DFT results

Cl$_{5}$F (Cm); r2SCAN+rVV10; convex hull distance ΔE$_{hull}$ 50 meV per atom; E$_{coh}$ 1.51 eV per atom; density 2.09 g/cc
Cs2MoBr6 (P-3m1); DFT-r2SCAN; a 7.577 Å; c lattice constant 6.335 Å; density 4.435 g/cc; average nearest-neighbour interatomic distance 2.830 Å; avg. NN distance (Br) 2.554 Å
Ga$_{7}$Se$_{10}$ (R32), N$_{\mathrm{Se}}$ defect, crystallographic site 18f, atomic coordinates (0.06, 0.86, 0.13); DFT-HSE06 (remark: further charges may be stable); (+1/−1) thermodynamic transition level above the valence band edge 0.71 eV; (+1/−1) thermodynamic transition level below the conduction band edge 1.85 eV
B in place of Si at the interface of PdSi(001) on Si(111), 1.3×10¹⁴ per cm²; DFT-r2SCAN (remark: the Fermi level reaches a band edge; an idealized interface; this method failed its lab check); Φ$_{Bn}$ 0.75 eV; SBH for holes 0.03 eV
BiIn$_{2}$ (Fmmm); r2SCAN+rVV10; interband imaginary permittivity ε″ at 3 eV 8.5; interband imaginary permittivity ε″ at 5 eV 1.9
GaIn$_{2}$Sb$_{3}$ (Imm2); DFT-PBEsol; V/N 33 A^3/atom
As2O2S (C2/c); PBE0; theoretical VBM–CBM gap 3.3 eV
cubic strontium hafnium oxide (Pm$\bar{3}$m); DFT-r2SCAN; wavenumber of the most intense infrared band 589 cm^-1; absolute infrared intensity of the most intense band 2508 km/mol; total IR intensity 5754 km/mol; max. polar LO freq. 758 cm^-1
BiCoMgO$_{5}$ (P2$_{1}$/c); r2SCAN+U; electron effective mass for density of states calculations 0.71 m₀; effective density of states at the conduction band edge at 300 K 1.5e+19 cm⁻³; energy separation to the next conduction band of the same spin 0.37 eV; m$_{h}$ 4.6 m₀; density-of-states mass m$_{d}$* for holes 7.1 m₀; VB effective density of states at 300 K 4.7e+20 cm⁻³
InMg$_{8}$ (I4/mmm), V$_{\mathrm{Mg}}^{×}$ defect (next to 2 In and 10 Mg), Mg-rich case, periodic cell with 27 atoms; DFT-HSE06 (remark: doubtful: it includes the strain energy of another functional's geometry); formation enthalpy 0.8 eV
Na3Tm2InSe6 (C2/m), Eu on Na's site, site 4g at 0 0.33 0; r2SCAN+rVV10 with HSE06 band edges (remark: further charges may be stable; 4f levels left out); (+2/+1) thermodynamic transition level above the valence band edge 0.57 eV; (+2/+1) thermodynamic transition level below the conduction band edge 1.63 eV; (+1/0) thermodynamic transition level above the valence band edge 2.11 eV; (+1/0) thermodynamic transition level below the conduction band edge 0.10 eV
AgAlO$_{4}$Zn$_{2}$ (I$\bar{4}$2m), absolute temperature 300 K; DFT-r2SCAN; lattice thermal conductivity 4.3 W/(m K); κ$_{L}$ (isotopically pure) 4.4 W/(m K); lattice thermal conductivity of a polycrystal with 100 nm grains 3.3 W/(m K); lattice heat diffusivity 1.6 mm²/s; C$_{V}$ per unit volume 2.65 MJ/(m³ K); heat-capacity-weighted anharmonic linewidth (% of frequency) 2.4